{"compound": "cobalt scandium vanadium nitride CoSc2VN4", "space_group": "P-1", "method": "DFT (r2SCAN)", "unit cell volume [Å³]": 529.9, "number of formula units Z": 6, "volume per atom [Å³]": 11.04}
{"compound": "TiVGe2Si2", "space_group": "F222", "method": "DFT (r2SCAN)", "unit cell volume (24 atoms) [Å³]": 339.7}
{"compound": "yttrium hafnium nitride YHf3N4", "space_group": "C2/m", "method": "DFT (r2SCAN)", "unit cell volume [Å³]": 195.2, "number of atoms in the cell": 16}
{"compound": "ZrIr2SSe5", "space_group": "Cm", "method": "r2SCAN+rVV10", "unit cell volume [Å³]": 385.8, "number of atoms in the cell": 18}
{"compound": "CoNiGeSi", "space_group": "Pmc21", "method": "DFT (PBEsol)", "unit cell volume (8 atoms) [Å³]": 97.83, "volume per atom [Å³]": 12.23}
{"compound": "FePt2Ni", "space_group": "P4/mmm", "method": "DFT (PBE)", "unit cell volume (Z = 1) [Å³]": 54.77}
{"compound": "Sr-Pd compound Sr5Pd", "space_group": "P4/mmm", "method": "DFT-LDA", "unit cell volume [Å³]": 226.9, "number of atoms in the cell": 6, "volume per atom [Å³]": 37.82}
{"compound": "thallium tetrathiophosphate (Tl3PS4)", "space_group": "Pnma", "method": "PBE0", "unit cell volume [Å³]": 923.5, "number of formula units Z": 4}
{"compound": "Cu2In2Te3S", "space_group": "C2", "method": "DFT (PBEsol)", "unit cell volume [Å³]": 434.3, "number of atoms in the cell": 16}
{"compound": "La-Mg-In compound La3Mg2In4", "space_group": "C2/m", "method": "DFT (r2SCAN)", "unit cell volume [Å³]": 518.0, "number of formula units Z": 2}
{"compound": "Hf-Ir-Rh compound HfIrRh2", "space_group": "P4/mmm", "method": "vdW-DF3-opt2", "unit cell volume (Z = 1) [Å³]": 60.34}
{"compound": "SrFe2PAs", "space_group": "I4mm", "method": "HISS+SOC", "unit cell volume (Z = 2) [Å³]": 167.9, "volume per atom [Å³]": 16.79}